Computed values

* TiCu2 (space group P63/mmc): DFT (r2SCAN) length of lattice vector a 4.850 Å, lattice parameter c 7.912 Å
* CsCl-type RuSi (space group Pm-3m), (110) surface, ending in RuSi over RuSi: DFT (r2SCAN) E_surf 1.7 J/m2
* B2GeMnO6 (space group R-3), temp. 600 K: r²SCAN+U phononic part of the thermal conductivity for heat flow along the crystallographic a axis 7.1 W/m·K, b-axis lattice thermal conductivity 7.1 W/m·K, lattice thermal conductivity along the c axis 4.5 W/m·K
* Al2Fe (space group Fd-3m): DFT (r2SCAN) 11 component of the elastic stiffness tensor in Voigt notation 234 GPa, 12 component of the elastic stiffness tensor in Voigt notation 55.5 GPa, 44 component of the elastic stiffness tensor in Voigt notation 54.5 GPa
* F6Fe (space group C2/c): r²SCAN+U+rVV10 avg. spin mag. moment per Fe (own + induced) 4 Bohr magnetons
* wurtzite lanthanum nitride: DFT (r2SCAN) E_hull 26 meV/atom, cohesive energy 5.86 eV atom⁻¹, crystal density 5.79 g/cm3 [lab value: LaN (Fm-3m): cohesive energy 289 kcal/mol (six-coordinate structure); LaN (cubic, Fm-3m): density 6.73 g/cm³ (298 K)]
* Cd3Ga2InP3Se3 (space group Cm): hybrid DFT (HSE06) calculated band gap Eg 1.4 eV
* Al3AuSc2 (space group Pmm2): DFT (r2SCAN) plasma frequency ωp 4.11 eV, Fermi velocity vF (rms) 4.53 ×10⁵ m/s, product of resistivity and mean free path 14.7 ×10⁻¹⁶ Ω m², ωp,min 3.30 eV, highest plasma frequency ωp in any direction 5.03 eV, ρλ product along the best axis 10.8 ×10⁻¹⁶ Ω m²
* tetragonal BaO2(110) covered by hexagonal NiSb(0001), coincidence cell 4: r²SCAN+rVV10 with HSE06 band edges (remark: this method failed a lab check: a barrier's change between two metals on one substrate) n-SBH 0.775 eV, p-SBH 3.08 eV
* (112) Ga7InMg4Te16 surface (space group P-4): DFT (r2SCAN) E_surf 0.4 J/m2
* ordered Ba1.5Ca0.5Ge (space group Ibam): DFT (r2SCAN) conduction-band effective mass along a 0.15 m_0, electron effective mass along [001] 0.15 m_0, electron effective mass along b 1.1 m_0
* Cu3Mg2SbO6 (space group R-3c), neutral Mg vacancy, Mg-rich: DFT (r2SCAN) formation energy E_f 6.4 eV
* B2CV2 (space group R-3m): DFT (PBEsol) crystal density 5.53 g/cm3, formation energy with respect to competing phases 84 meV/atom, density of states at the Fermi level 0.58 per eV per atom
* CaFe2O4-type strontium indate, -0.8% (001) biaxial strain: DFT (r2SCAN) longest Sr bond length in the first coordination shell 2.736 Å, lattice strain Δd/d0 of the (001) planes 0.593 %
* Cm2Br5 (space group P2_1/m): r²SCAN+rVV10 CBM effective mass 25.00 m_0
* Si4Ti5 (space group Pnma), temp. 600 K: DFT (r2SCAN) cutoff frequency for 50% of the phonon heat transport 93 cm-1, cutoff frequency for 90% of the phonon heat transport 200 cm-1